formula & symmetry & method & remark & magnetic moment per formula unit [μB] \\
\hline
Sr$_6$ScGa(BO$_3$)$_6$ & R$\bar{3}$ & r2SCAN & - & 0.00 \\
Fe$_6$In$_2$N & P4/mmm & HSE06 & doubtful: the cells may be in different spin or electronic states, so their differences needn't come from the stated change; another spin order may be lower & 15.71 \\
marcasite iron ditelluride & - & r²SCAN+rVV10 & - & 0.00 \\
Ba(OH)F·H2O & Pm & r²SCAN+rVV10 & - & 0.00 \\